DFT results

KScCrCl6 (space group C2/c) by r²SCAN+U+rVV10 -> magnetisation 0.19 T